First-principles data

Formula & Symmetry & System & Method & Remark & Result \\
\hline
Rb2Fe2Cl7 & C2/m & - & r2SCAN+U+rVV10 shifted to the HSE06 gap & - & calculated absorption onset relative to the band gap 0.00 eV \\
a-LaAlO$_{3}$ & - & B$_\text{Al}$ defect, averaged over sites & HSE & this method failed its lab check; a learned potential made the glass & trap level E$_{t}$ − E$_{v}$ (+1/0) 0.68 eV; trap depth E$_{c}$ − E$_{t}$ (+1/0) 4.58 eV \\
Hf3NbFe2 & P4/mmm & - & r²SCAN & - & N(E$_{F}$) 0.58 per eV per atom \\
TlNBr & P2$_{1}$/c & - & HSE & - & calculated electronic band gap 3.74 eV \\
ScAgCuIn & F-43m & - & vdW-DF-cx & - & calculated electronic band gap 0.00 eV \\
MgAs$_{2}$ & I4$_{1}$22 & S$_\text{As}$ defect, growth conditions giving the lowest defect formation energy & r2SCAN with HSE06 band edges & - & defect formation energy at mid-gap 1.86 eV \\
Fe$_{2}$Ir$_{3}$ & C2/m & magnetic ordering: UUD & HSEsol & - & net magnetization 0.50 μ_B/atom \\
ordered Mg$_{2}$Ge$_{0.5}$Si$_{0.5}$ & P4/mmm & - & r²SCAN & - & E$_{form}$ -0.28 eV per atom \\
fluorite-type strontium chloride & - & - & r2SCAN+rVV10 & - & minimum strontium–chlorine bond distance d$_{min}$ 3.01 Å \\
C$_{6}$H$_{15}$N$_{3}$OP$_{2}$ & P$\bar{3}$ & - & r2SCAN+rVV10 shifted to the HSE06 gap & - & direct optical absorption onset E$_{onset}$ at 1 μm⁻¹ 5.58 eV; calculated absorption onset relative to the band gap 0.05 eV; direct optical absorption onset E$_{onset}$ at 10 μm⁻¹ 5.78 eV; direct optical absorption coefficient α at λ = 589 nm 0.00 per μm; ideal PCE at 0.5 μm absorber thickness (direct transitions only) 0.0 % \\
TmCu₄Ag & F4̄3m & - & r²SCAN & - & electric field gradient (EFG) V$_{zz}$ at thulium nuclei 0.00 ×10²¹ V/m²; electric field gradient (EFG) V$_{zz}$ at copper nuclei -4.07 ×10²¹ V/m²; (V$_{xx}$ − V$_{yy}$)/V$_{zz}$ at the Cu site 0.00; magnitude of e²qQ/h at the Cu site 21.6 MHz; position of the highest-frequency peak in the copper NQR spectrum 10.8 MHz; electric field gradient (EFG) V$_{zz}$ at silver nuclei 0.00 ×10²¹ V/m² \\
Na3LiTc2O6 & C2/m & - & r²SCAN & - & convex hull distance ΔE$_{hull}$ 0.0 meV atom⁻¹; cohesive energy 4.74 eV per atom; ρ$_{calc}$ 4.76 g cm⁻³ \\